Simulation summary

DFT-r2SCAN run on TmNi2Si2 (I4/mmm) finished: lightness (L*) = 71, a* (CIELAB colour) = 6, CIELAB b* = 6, C* (CIELAB color) = 9
DFT-r2SCAN run on Mg2PtZn3 intermetallic (R-3m, rhombohedral) finished: lightness (L*) = 84, a* (CIELAB colour) = 3, CIELAB b* = 2, C* (CIELAB color) = 4
DFT-r2SCAN run on calcium palladium phosphide CaPdP (P-6m2, hexagonal) finished: lightness (L*) = 74, a* (CIELAB colour) = -11, CIELAB b* = 9, C* (CIELAB color) = 14
DFT-r2SCAN run on Sr2YPt4Ga3 intermetallic (P-4m2, tetragonal) finished: lightness (L*) = 75, a* (CIELAB colour) = 4, CIELAB b* = 1, C* (CIELAB color) = 4
DFT-r2SCAN run on SrRu2AsP (I4mm, tetragonal) finished: lightness (L*) = 70, a* (CIELAB colour) = 0.00, CIELAB b* = -2, C* (CIELAB color) = 3
DFT-r2SCAN run on Sc4Mg5Pd2 intermetallic (P2/m, monoclinic) finished: lightness (L*) = 80, a* (CIELAB colour) = 1, CIELAB b* = 6, C* (CIELAB color) = 6
DFT-r2SCAN run on NbRh5 (Cmmm) finished: lightness (L*) = 86, a* (CIELAB colour) = 2, CIELAB b* = 0.00, C* (CIELAB color) = 2
DFT-r2SCAN run on Ba3Pd2Al9 intermetallic (Immm, orthorhombic) finished: lightness (L*) = 79, a* (CIELAB colour) = 0.00, CIELAB b* = 0.00, C* (CIELAB color) = 0.00
DFT-r2SCAN run on strontium palladium silver phosphide Sr2PdAgP2 (P-6m2, hexagonal) finished: lightness (L*) = 63, a* (CIELAB colour) = -6, CIELAB b* = -8, C* (CIELAB color) = 11
DFT-r2SCAN run on La4YAg intermetallic (P4/mmm, tetragonal) finished: lightness (L*) = 83, a* (CIELAB colour) = 0.00, CIELAB b* = 2, C* (CIELAB color) = 2
DFT-r2SCAN run on lanthanum nickel germanide LaNiGe (I41md, tetragonal) finished: lightness (L*) = 75, a* (CIELAB colour) = 3, CIELAB b* = 9, C* (CIELAB color) = 10
DFT-r2SCAN run on rhodium germanide RhGe4 (P3121, trigonal) finished: lightness (L*) = 82, a* (CIELAB colour) = -2, CIELAB b* = 0.00, C* (CIELAB color) = 2
DFT-r2SCAN run on strontium niobium oxide SrNbO3 (Cmcm, orthorhombic) finished: lightness (L*) = 64, a* (CIELAB colour) = -3, CIELAB b* = 36, C* (CIELAB color) = 36
DFT-r2SCAN run on CeRh2Sn intermetallic (Amm2, orthorhombic) finished: lightness (L*) = 80, a* (CIELAB colour) = -1, CIELAB b* = 0.00, C* (CIELAB color) = 1
r2SCAN+rVV10 run on La4TeS3 (P63/mmc, hexagonal) finished: lightness (L*) = 54, a* (CIELAB colour) = 35, CIELAB b* = 5, C* (CIELAB color) = 36
DFT-r2SCAN run on Ba2Zn4In3Ga intermetallic (P-4m2, tetragonal) finished: lightness (L*) = 78, a* (CIELAB colour) = 2, CIELAB b* = 0.00, C* (CIELAB color) = 2
DFT-r2SCAN run on yttrium platinum silicide Y3Pt7Si4 (C2/m, monoclinic) finished: lightness (L*) = 73, a* (CIELAB colour) = 0.00, CIELAB b* = -3, C* (CIELAB color) = 3
DFT-r2SCAN run on Sc2CuZn16 intermetallic (R3m, rhombohedral) finished: lightness (L*) = 79, a* (CIELAB colour) = 1, CIELAB b* = -4, C* (CIELAB color) = 4
DFT-r2SCAN run on MgRuSi (Pnma) finished: lightness (L*) = 76, a* (CIELAB colour) = 3, CIELAB b* = 9, C* (CIELAB color) = 9
DFT-r2SCAN run on ScMg4Pd15 intermetallic (P4/mmm, tetragonal) finished: lightness (L*) = 79, a* (CIELAB colour) = 0.00, CIELAB b* = -6, C* (CIELAB color) = 6
DFT-r2SCAN run on Y2MgCBi (P4/mmm, tetragonal) finished: lightness (L*) = 69, a* (CIELAB colour) = -2, CIELAB b* = -1, C* (CIELAB color) = 2
DFT-r2SCAN run on Y2MgNi2 intermetallic (P4/mbm, tetragonal) finished: lightness (L*) = 81, a* (CIELAB colour) = 3, CIELAB b* = 0.00, C* (CIELAB color) = 3
DFT-r2SCAN run on Hf4NS5 (C2/m, monoclinic) finished: lightness (L*) = 74, a* (CIELAB colour) = -1, CIELAB b* = 9, C* (CIELAB color) = 9
DFT-r2SCAN run on TaW4Mo3 intermetallic (Pmmm, orthorhombic) finished: lightness (L*) = 80, a* (CIELAB colour) = 2, CIELAB b* = 1, C* (CIELAB color) = 2